First-principles data

Calculations on LaFeGeSi [Cmcm] (double counting: fixed, bands: r2scan, kelvin: 600) with r2SCAN+DMFT at 600 K with a fixed double counting, paramagnetic yield an Eg (DMFT, paramagnetic) of 0.0 eV, a largest dynamically screened local magnetic moment along a single axis in the paramagnetic phase (DMFT) of 1.49 μ_B and a largest instantaneous local magnetic moment along one axis from DMFT of 2.22 μ_B.
With r2SCAN+DMFT at 600 K with a fixed double counting, paramagnetic, we obtain for VCo4Ga3 [I4/mmm] (double counting: fixed, kelvin: 600) an Eg (DMFT, paramagnetic) of 0.0 eV.
Calculations on Ti3Mn4Ru2Ge3 [I4/mmm] (double counting: fixed, bands: r2scan, kelvin: 600) with r2SCAN+DMFT at 600 K with a fixed double counting, paramagnetic yield an Eg (DMFT, paramagnetic) of 0.0 eV, a largest dynamically screened local magnetic moment along a single axis in the paramagnetic phase (DMFT) of 0.96 μ_B and a largest instantaneous local magnetic moment along one axis from DMFT of 2.16 μ_B.
With PBEsol+DMFT at 600 K with a fixed double counting, paramagnetic, we obtain for HfMoMn4Al2 [P4/mmm] (double counting: fixed, bands: pbesol, kelvin: 600) an Eg (DMFT, paramagnetic) of 0.0 eV, a DMFT quasiparticle mass enhancement m*/mb of 3.26, a Sommerfeld parameter γ per f.u. in dynamical mean-field theory (DMFT) of 118.4 mJ/(mol K²), a largest dynamically screened local magnetic moment along a single axis in the paramagnetic phase (DMFT) of 1.72 μ_B and a largest instantaneous local magnetic moment along one axis from DMFT of 2.57 μ_B.